{"compound": "vertical phosphorene/GaSe heterostructure of monolayers", "method": "HSE06 with r2SCAN's spin-orbit shift", "calculated band gap of GaSe [eV]": 2.983, "calculated band gap of phosphorene [eV]": 1.554}
{"compound": "Sc-Fe-Sn compound Sc12Fe6Sn", "space_group": "Im-3", "system": "neutral Fe vacancy (VFe), Fe-rich", "method": "r2SCAN", "energy of formation with atoms fixed at their unrelaxed positions [eV]": 0.54, "total magnetic moment change ΔM [Bohr magnetons]": -2.6}